DFT results

monoclinic Cu<sub>2</sub>InGa<sub>4</sub> (space group C2/m, No. 12), (100) biaxial strain, ε = +3% by PET-OMAD-S (machine-learned potential) → volume 17.3 Å³ per atom
hexagonal KSr(CO<sub>3</sub>)F (space group P-6m2, No. 187), electron carriers by HSE06+SOC → Seebeck coefficient at 300 K (doping 1e+18 per cm³) -430 μV/K, Seebeck coefficient at 300 K (doping 1e+19 per cm³) -237 μV/K, Seebeck coefficient at 300 K (doping 1e+20 per cm³) -82 μV/K
monoclinic In<sub>2</sub>AlGaP<sub>2</sub>Sb<sub>2</sub> (space group Pm, No. 6) by r2SCAN meta-GGA → formation energy -0.30 eV per atom
monoclinic Rb<sub>5</sub>Cl<sub>4</sub>I (space group C2/m, No. 12) by vdW-DF2 → volume 39.7 Å³ per atom